Computed values

[r2SCAN] tetragonal PdRhNi₂Si₂ in P4mm: stiffness coefficient c11 = 269 GPa, stiffness coefficient c12 = 202 GPa, stiffness coefficient c13 = 172 GPa, stiffness coefficient c33 = 376 GPa, stiffness coefficient c44 = 92.6 GPa, stiffness coefficient c66 = 130 GPa
[r2SCAN] Ba2Zn6Sn3 in P-62m: imaginary part of the dielectric constant due to interband transitions at 0.5 eV = 6.8, imaginary part of the dielectric constant due to interband transitions at 0.75 eV = 11, imaginary part of the dielectric constant due to interband transitions at 1 eV = 24, imaginary part of the dielectric constant due to interband transitions at 1.25 eV = 25, imaginary part of the dielectric constant due to interband transitions at 1.5 eV = 25, imaginary part of the dielectric constant due to interband transitions at 2 eV = 28
[r2SCAN] β-yttrium(III) borohydride: phonon cut-off frequency ν_max = 2444 cm-1, average phonon frequency = 1127 cm-1, Debye temp. (from avg. phonon frequency) = 2162 K, width of the largest phonon bandgap = 985 cm-1, zero-point energy correction = 209.6 meV atom⁻¹, mass-specific isochoric heat capacity at 298 K = 1.11 J/g·K
[HSE06] tetragonal InRb₂Br₄Cl in I4mm: calculated band gap = 3.91 eV
[r2SCAN] Ca2NiAu in Amm2: ρλ product along the least favorable axis = 37.3 ×10⁻¹⁶ Ω m²
[r2SCAN] rhombohedral Ir₃RhY₂ in R-3m: real relative permittivity (n² − k²) at 633 nm = -9.7, ε2 at 633 nm = 37
[r²SCAN with HSE06 band edges] orthorhombic Mg₂SiO₄ (magnesium orthosilicate) in Cmc2₁, Al-on-Si substitution (remark: further charges may be stable): emission FWHM at 300 K for electron capture in charge state 0 = 0.81 eV
[r²SCAN+U] tetragonal CoBaLi₂O₄ in I-42m: distance to the convex hull = 71 meV atom⁻¹, ρ = 4.39 g cm⁻³